First-principles data

Cs₂LiPSe₄ (Fddd, orthorhombic); r2SCAN meta-GGA; unit cell volume (64 atoms): 2220 Å³